First-principles data

Within DFT-PBEsol, LaZrNi2Ge2 in P-3m1 (remark: without LO-TO splitting) is found to have a highest zone-center phonon frequency of 246 cm-1.
In0.6875Al0.3125P/In0.625Al0.25Ga0.125As on InP(001) was studied in HSE06+SOC, where its electron barrier from the first layer into the second equals -0.524 eV, its hole barrier from the first layer into the second equals -0.386 eV, its calculated first layer's gap equals 1.835 eV and its calculated second layer's gap equals 0.924 eV.